{"compound": "MgVO(PO4)", "space_group": "P-1", "method": "r²SCAN+U", "energy above hull (E_hull) [meV atom⁻¹]": 40, "ρ [g/cm^3]": 3.47}
{"compound": "rhombohedral CdO6Rb2Se2", "space_group": "R-3m", "method": "r2SCAN", "energy above hull (E_hull) [meV atom⁻¹]": 0.0, "cohesive energy [eV atom⁻¹]": 3.65, "ρ [g/cm^3]": 4.73}
{"compound": "monoclinic BiGaS6V2", "space_group": "P2_1/m", "method": "r²SCAN+rVV10", "energy above hull (E_hull) [meV atom⁻¹]": 38, "cohesive energy [eV atom⁻¹]": 4.31, "ρ [g/cm^3]": 4.65, "formation energy E_f calculated with spin–orbit coupling (SOC) [eV atom⁻¹]": -0.890}
{"compound": "triclinic C18H13BF2N2O3", "space_group": "P-1", "method": "r²SCAN+rVV10", "energy above hull (E_hull) [meV atom⁻¹]": 272, "cohesive energy [eV atom⁻¹]": 5.34, "ρ [g/cm^3]": 1.60}
{"compound": "orthorhombic NaO9Os2Tl3", "space_group": "Cmcm", "method": "r2SCAN", "energy above hull (E_hull) [meV atom⁻¹]": 18, "cohesive energy [eV atom⁻¹]": 4.40, "ρ [g/cm^3]": 8.35, "formation energy E_f calculated with spin–orbit coupling (SOC) [eV atom⁻¹]": -1.083}
{"compound": "monoclinic Br2Cl2In2Pb", "space_group": "C2/m", "method": "r²SCAN+rVV10", "energy above hull (E_hull) [meV atom⁻¹]": 68, "cohesive energy [eV atom⁻¹]": 2.98, "ρ [g/cm^3]": 4.83, "formation energy E_f calculated with spin–orbit coupling (SOC) [eV atom⁻¹]": -0.937}
{"compound": "tetragonal Br4Cs2I2V", "space_group": "I4/mmm", "method": "r²SCAN+U+rVV10", "energy above hull (E_hull) [meV atom⁻¹]": 80, "ρ [g/cm^3]": 4.59, "formation energy E_f calculated with spin–orbit coupling (SOC) [eV atom⁻¹]": -1.304}
{"compound": "monoclinic C10H12ClNO3", "space_group": "P2_1", "method": "r²SCAN+rVV10", "energy above hull (E_hull) [meV atom⁻¹]": 264, "cohesive energy [eV atom⁻¹]": 4.71, "ρ [g/cm^3]": 1.56}
{"compound": "NaH3Se2O6", "space_group": "P21/c", "method": "r2SCAN", "energy above hull (E_hull) [meV atom⁻¹]": 28, "cohesive energy [eV atom⁻¹]": 3.57, "ρ [g/cm^3]": 3.25, "expt.": "density 3.18 g/cm³ (298 K, X-ray density, X-ray diffraction)"}
{"compound": "triclinic Na2Cu2Si4O11·2H2O", "space_group": "P-1", "method": "r2SCAN", "energy above hull (E_hull) [meV atom⁻¹]": 18, "cohesive energy [eV atom⁻¹]": 5.06, "ρ [g/cm^3]": 3.05}
{"compound": "rhombohedral rubidium iodate (RbIO3)", "space_group": "R3m", "method": "r2SCAN", "energy above hull (E_hull) [meV atom⁻¹]": 0.0, "cohesive energy [eV atom⁻¹]": 3.11, "ρ [g/cm^3]": 4.61, "formation energy E_f calculated with spin–orbit coupling (SOC) [eV atom⁻¹]": -0.993, "expt.": "density 4.56 g/cm³"}
{"compound": "monoclinic Ga2P2Sr", "space_group": "P2/m", "method": "r2SCAN", "energy above hull (E_hull) [meV atom⁻¹]": 0.0, "cohesive energy [eV atom⁻¹]": 3.65, "ρ [g/cm^3]": 4.29}
{"compound": "SmHS", "space_group": "P-6m2", "method": "r2SCAN", "remark": "4f levels left out", "energy above hull (E_hull) [meV atom⁻¹]": 0.0, "ρ [g/cm^3]": 6.24}
{"compound": "orthorhombic SeTe2", "space_group": "Pnnm", "method": "r²SCAN+rVV10", "energy above hull (E_hull) [meV atom⁻¹]": 112, "cohesive energy [eV atom⁻¹]": 2.48, "ρ [g/cm^3]": 5.68, "formation energy E_f calculated with spin–orbit coupling (SOC) [eV atom⁻¹]": 0.093}
{"compound": "monoclinic MgSeO3·2H2O", "space_group": "P2_1/c", "method": "r2SCAN", "energy above hull (E_hull) [meV atom⁻¹]": 0.0, "cohesive energy [eV atom⁻¹]": 3.92, "ρ [g/cm^3]": 2.92}
{"compound": "RbHoCdBr6", "space_group": "P-31c", "method": "r²SCAN+rVV10", "remark": "4f levels left out", "energy above hull (E_hull) [meV atom⁻¹]": 28, "ρ [g/cm^3]": 4.31}
{"compound": "monoclinic C7H13N3O5", "space_group": "P2_1", "method": "r²SCAN+rVV10", "energy above hull (E_hull) [meV atom⁻¹]": 317, "cohesive energy [eV atom⁻¹]": 4.38, "ρ [g/cm^3]": 1.58}
{"compound": "monoclinic LaNbO6Ti", "space_group": "C2", "method": "r2SCAN", "energy above hull (E_hull) [meV atom⁻¹]": 14, "cohesive energy [eV atom⁻¹]": 6.95, "ρ [g/cm^3]": 5.27}
{"compound": "triclinic C2H18MnN2O12S2", "space_group": "P-1", "method": "r²SCAN+U+rVV10", "energy above hull (E_hull) [meV atom⁻¹]": 47, "ρ [g/cm^3]": 2.01}
{"compound": "hexagonal B4Co11Sm3", "space_group": "P6/mmm", "method": "r2SCAN", "energy above hull (E_hull) [meV atom⁻¹]": 54, "ρ [g/cm^3]": 8.76, "non-4f contribution to the total magnetic moment [μB per formula unit]": 10.17}
{"compound": "orthorhombic Cl5Rb2V", "space_group": "Fmm2", "method": "r²SCAN+U+rVV10", "energy above hull (E_hull) [meV atom⁻¹]": 69, "ρ [g/cm^3]": 2.72}
{"compound": "alpha-AgI3O8", "method": "r2SCAN", "energy above hull (E_hull) [meV atom⁻¹]": 0.0, "cohesive energy [eV atom⁻¹]": 2.71, "ρ [g/cm^3]": 5.21, "formation energy E_f calculated with spin–orbit coupling (SOC) [eV atom⁻¹]": -0.249}
{"compound": "BaAlUO5", "space_group": "C2/c", "method": "r²SCAN+U", "energy above hull (E_hull) [meV atom⁻¹]": 50, "ρ [g/cm^3]": 6.28}
{"compound": "hexagonal BrF2Na", "space_group": "P6_3/mmc", "method": "r2SCAN", "energy above hull (E_hull) [meV atom⁻¹]": 39, "cohesive energy [eV atom⁻¹]": 2.82, "ρ [g/cm^3]": 3.23}
{"compound": "orthorhombic Ag4BrClF2", "space_group": "Pmmn", "method": "r2SCAN", "energy above hull (E_hull) [meV atom⁻¹]": 40, "cohesive energy [eV atom⁻¹]": 2.80, "ρ [g/cm^3]": 5.88}
{"compound": "orthorhombic Cl2DyS2Tb", "space_group": "Pmm2", "method": "r²SCAN+rVV10", "remark": "4f levels left out", "energy above hull (E_hull) [meV atom⁻¹]": 27, "ρ [g/cm^3]": 4.77}
{"compound": "K2MgNpSe4", "space_group": "P2/m", "method": "r²SCAN+rVV10", "energy above hull (E_hull) [meV atom⁻¹]": 13, "cohesive energy [eV atom⁻¹]": 4.00, "ρ [g/cm^3]": 4.93, "formation energy E_f calculated with spin–orbit coupling (SOC) [eV atom⁻¹]": -1.577}
{"compound": "Pt(NH3)2(NO2)2", "space_group": "C2/m", "method": "r²SCAN+rVV10", "energy above hull (E_hull) [meV atom⁻¹]": 278, "cohesive energy [eV atom⁻¹]": 3.82, "ρ [g/cm^3]": 3.79, "formation energy E_f calculated with spin–orbit coupling (SOC) [eV atom⁻¹]": -0.440}
{"compound": "Pb2CrO4(TeO3)", "space_group": "P21/c", "method": "r2SCAN", "energy above hull (E_hull) [meV atom⁻¹]": 0.0, "cohesive energy [eV atom⁻¹]": 4.38, "ρ [g/cm^3]": 6.51, "formation energy E_f calculated with spin–orbit coupling (SOC) [eV atom⁻¹]": -1.468}
{"compound": "monoclinic germanium phosphide", "space_group": "C2/m", "method": "r²SCAN+rVV10", "energy above hull (E_hull) [meV atom⁻¹]": 0.0, "cohesive energy [eV atom⁻¹]": 3.82, "ρ [g/cm^3]": 4.02, "expt.": "GeP (tetragonal high-pressure phase (distorted NaCl), quenched, I4mm): density 4.9 g/cm³ (X-ray density)"}
{"compound": "rhombohedral ordered Rb0.5Na0.5AlCl4", "space_group": "R-3", "method": "r²SCAN+rVV10", "energy above hull (E_hull) [meV atom⁻¹]": 0.0, "cohesive energy [eV atom⁻¹]": 3.71, "ρ [g/cm^3]": 2.34}
{"compound": "trigonal O6SrTe2", "space_group": "P312", "method": "r2SCAN", "energy above hull (E_hull) [meV atom⁻¹]": 119, "cohesive energy [eV atom⁻¹]": 4.16, "ρ [g/cm^3]": 5.25, "formation energy E_f calculated with spin–orbit coupling (SOC) [eV atom⁻¹]": -1.542}